[DFT-PBEsol] Mo1 Nb1 Ru1 Ti1 (F-43m): lowest q = 0 optical phonon frequency ν_opt (minus sign if imaginary) = 201.4 1/cm
[r2SCAN+D3(BJ)] Bi3 S3 Sb1 Te3 (Pm), -0.8% strain applied along the [010] axis: lowest q = 0 optical phonon frequency ν_opt (minus sign if imaginary) = -43.66 1/cm
[r2SCAN+rVV10] Na2 Pa1 Pu1 Se4 (P2/m): unsigned on-site spin magnetic moment (Pa, w/ SOC) = 1.12 μB, unsigned on-site spin magnetic moment (Pu, w/ SOC) = 4.84 μB, spin contribution to the total magnetic moment with SOC = 6.77 μB per formula unit
[DFT-r2SCAN] Sr3Ta4O12F2 (R-3m): vibrational frequency with the highest IR intensity = 310 1/cm, integrated molar absorption coefficient of the strongest IR band = 7565 km/mol, summed IR intensity ΣI_IR = 32337 km/mol, maximum polar-mode LO frequency ω_LO = 755 1/cm
[DFT-r2SCAN] Nb4 Ta4 Ti1 (I4/mmm): DOS(E_F) (with SOC) = 1.34 per eV per atom, cohesive energy including spin-orbit coupling = 6.66 eV atom⁻¹
[r2SCAN+U] Cs2 F8 Np1 Rb1 (I-4m2): ⟨q_Bader⟩(Cs) = 0.94 e, ⟨q_Bader⟩(Rb) = 0.92 e, ⟨q_Bader⟩(Np) = 3.08 e, ⟨q_Bader⟩(F) = -0.73 e
[DFT-r2SCAN] In3GaSe3S (R3m), +3.6% shear strain between [11-20] and [0001]: theoretical VBM–CBM gap = 0.90 eV
[r2SCAN with HSE06 band edges] Cu2CdSiSe4 (Pmn21), F on Se's site, site 4b at 0.23 0.16 0.64, in the growth that favours it most (remark: further charges may be stable): energy of defect formation with the Fermi level at the gap centre = 1.54 eV
[r2SCAN+rVV10 shifted to the HSE06 gap] Cl7 Cu10 O16 Pb2 Se4 (Cm): long-wavelength refractive index = 1.97, high-frequency dielectric constant = 3.89, index of refraction at 589 nm = 2.06, birefringence in the long-wavelength limit = 0.086, birefringence value (Δn) at λ = 589 nm = 0.118, V-number = 11
[PET-OMat-S (machine-learned potential)] Cr2 Ta3 (I4/mmm): Hill-averaged shear modulus G_H = 58.66 GPa, Young's modulus E in the Hill approximation = 160.9 GPa, single-crystal elastic constant C11 = 332.8 GPa, single-crystal elastic constant C12 = 148.6 GPa, single-crystal elastic constant C13 = 146.2 GPa, single-crystal elastic constant C33 = 333.7 GPa
[r2SCAN+rVV10] Cu1 Ni1 Ru1 (I4mm): near-Fermi-level density of states (DOS, window half-width ≈ 0.2 eV) = 1.174 states/eV per atom, mean carrier speed at the Fermi energy = 2.965 10⁵ m/s, intraband plasma frequency ω_p (isotropic average) = 5.559 eV, ω_p (basal plane) = 5.929 eV, unscreened plasma frequency along c = 4.734 eV, ⟨ρλ⟩ (orientational average) = 6.177 10⁻¹⁶ Ω m²
[PBEsol+U] Sc3VO6 (R-3): vibrational frequency with the highest IR intensity = 382 1/cm, integrated molar absorption coefficient of the strongest IR band = 1289 km/mol, summed IR intensity ΣI_IR = 10472 km/mol, maximum polar-mode LO frequency ω_LO = 718 1/cm